1. CaYAg10 (Pmmm): r2SCAN ωp 5.34 eV, vF,rms 6.92 ×10⁵ m/s, bulk resistivity × electron mean free path 13.5 ×10⁻¹⁶ Ω m², minimum unscreened plasma frequency 4.20 eV, ωp,max 6.74 eV, resistivity–mean free path product along the best axis 9.50 ×10⁻¹⁶ Ω m²
2. Ba5Sb4 (P21/c), Ra substituting for Ba (site 1 of 3), 1 in 20: HSE06 (remark: doubtful: it includes the strain energy of another functional's geometry) energy of substitution 0.4 eV